Calculated properties

When Ti6Ga2As [P-62m] is calculated with PBEsol, the formation energy is -0.60 eV/atom.